Simulation summary

[r2SCAN] monoclinic Al1 F6 K2 Rb1 (#14): average electron effective mass = 0.55 mₑ
[r2SCAN+rVV10] tetragonal Cl5 Cu1 Rb2 (#107): electron DOS mass mde = 9.4 mₑ, effective density of states in the conduction band at 300 K = 7.3e+20 cm^-3, spacing of the two lowest CBs = 4.27 eV, hole effective mass = 2.6 mₑ, hole density-of-states effective mass = 3.5 mₑ, Nv at 300 K = 1.7e+20 cm^-3
[rev-vdW-DF2] ScAuF4 (P4/mmm): atomic volume = 13.2 A^3/atom
[r2SCANh] hexagonal Mo1 N2 Zn1 (#186) (remark: without LO-TO splitting): highest Γ-point phonon frequency = 894 cm⁻¹
[HSE12s] tetragonal Ag1 F5 K2 (#123) (remark: doubtful: it relaxed to a cell whose proportions differ from the given one's by over 8%): elastic constant C11 = 37.01 GPa, elastic constant C12 = 5.95 GPa, elastic constant C13 = 6.57 GPa, elastic constant C33 = 74.29 GPa, elastic constant C44 = -19.67 GPa, maximum phonon frequency at Γ (simulation cell) = 589.6 cm⁻¹
[r2SCAN] monoclinic Cu4 Ge1 Ni1 (#11), (001) slab (remark: on (001), next to Ni): r2SCAN activation energy for dissociation of adsorbed H2 = 0.30 eV, r2SCAN transition-state energy for H2 dissociation = -0.06 eV
[r2SCAN] Zn3In4 (P6/mmm): EFG tensor eigenvalue Vzz for Zn = 6.13 ×10²¹ V/m², zinc electric field gradient (EFG) asymmetry parameter = 0.82, magnitude of CQ(Zn) = 18.1 MHz, highest Zn NQR frequency = 4.93 MHz
[r2SCAN+rVV10] tetragonal Ag3 Ga3 Se8 Si1 (#81): distance to the convex hull = 3 meV atom⁻¹, cohesive energy = 3.52 eV atom⁻¹, mass density = 5.34 g/cm3
[PBEsol] orthorhombic C4 Nb3 Zr1 (#47): Debye temperature from elastic constants = 760.0 K
[r2SCAN] hexagonal O4 Si1 Ti1 (#186) (remark: doubtful): direction-averaged hole mass mh (harmonic mean) = 1.875 mₑ
[r2SCAN] Y2Sc2CBi2 (I4/mmm): bulk modulus B = 75 GPa
[r2SCAN+rVV10] CuNb2S4 (P3m1): bulk modulus B = 70 GPa